Calculated properties

| formula | space group | method | remark | result |
|---|---|---|---|---|
| orthorhombic NiYO3 perovskite | - | PBEsol+DMFT | - | electronic specific heat coefficient Cel/T 13.625 mJ/(mol K²) |
| ZnPtRuTi | F-43m | r2SCAN | - | energy above the hull (EAH) 0.0 meV per atom; energy of cohesion 5.28 eV per atom; electronic density of states at the Fermi level N(EF) 0.09 per eV per atom; Sommerfeld constant without mass enhancement 0.84 mJ/(mol K²); volumetric mass density 12 g/cm^3; DFT+SOC formation energy -0.738 eV per atom |
| amorphous Ge31Sb37Te27Se5 | - | r²SCAN+rVV10 | a learned potential made the glass | vibrational entropy (300 K) 5.45 k_B per atom; E_ZPE 21.4 meV per atom |
| AgSiF6 | P-1 | r2SCAN | - | heat capacity Cv at 50 K 32.8 J/(mol K); heat capacity Cv at 100 K 68.8 J/(mol K); heat capacity Cv at 200 K 122.4 J/(mol K); heat capacity Cv at 298 K 152.8 J/(mol K); heat capacity Cv at 600 K 184.8 J/(mol K); heat capacity Cv at 1000 K 193.6 J/(mol K) |